Computed values

Compound; Symmetry; Functional; D_calc [g/cm³]; Decomposition energy ΔE_d (compound minus competing phases) [meV per atom]; Atomization energy per atom [eV/atom]
Ba2 Ir3 O8; C2/m; r²SCAN; 8.27; 42; 5.29